Simulation summary

Crystal; Space group; Method; Theoretical maximum energy product [kJ/m³]; Spin magnetization μ₀M [T]
ZrFe6Ga6; Immm; r²SCAN + SOC; 159; 0.90